First-principles data

Zr2VWCo2Si4 [C222] | HSE06 hybrid DFT (remark: another spin order may be lower) | total magnetization per formula unit: 6.50 μB
Al4Nb4Si4C11 [No. 166] | r2SCAN meta-GGA | total magnetization per formula unit: 0.00 μB
Sc6Zn5Sn [Cmmm] | r2SCAN meta-GGA | total magnetization per formula unit: 0.00 μB
K7NbSiSe8 [P-4] | r2SCAN meta-GGA | total magnetization per formula unit: 0.00 μB
PbAsO2Cl [P212121] | r2SCAN meta-GGA | total magnetization per formula unit: 0.00 μB
PuNp2Li3Se6 [No. 12] | r2SCAN meta-GGA | total magnetization per formula unit: 13.00 μB
LuSbO4 [No. 119] | r²SCAN+rVV10 | total magnetization per formula unit: 0.00 μB
V5O9 [No. 12] | r2SCAN meta-GGA | total magnetization per formula unit: 7.0 μB